Computed values

compound & symmetry & method & result \\
\hline
Bi$_3$AsAl$_4$O$_{12}$ & #160 & MACE-MPA-0 (machine-learned potential) & conventional cell volume (hexagonal axes, 60 atoms) 707.8 Å³ \\
InAlN2 & P3m1 & PBE+D3(BJ) & cell volume V 103.9 Å³; number of formula units Z 2 \\
ThIr$_2$P$_2$ & #152 & GGA-PBE & conventional cell volume 280.9 Å³; number of atoms in the cell 15; volume per atom 18.73 Å³ \\
Be$_2$MgZnGe$_4$N$_8$ & #6 & GGA-PBEsol & conventional cell volume 166.5 Å³; number of atoms in the cell 16 \\